First-principles data

- Ge1 Pd4 Se8 [#166]: DFT (r2SCAN) field gradient Vzz (Ge) -3.52 ×10²¹ V/m², field gradient's asymmetry (Ge) 0.00, quadrupole coupling size (Ge) 16.7 MHz, highest NQR line (Ge) 2.78 MHz
- NiSBr [Pmmn]: r²SCAN+rVV10 quadrupole coupling size (S) 5.16 MHz, highest NQR line (S) 2.90 MHz, field gradient Vzz (Br) -33.4 ×10²¹ V/m², field gradient's asymmetry (Br) 0.30, quadrupole coupling size (Br) 249 MHz, highest NQR line (Br) 127 MHz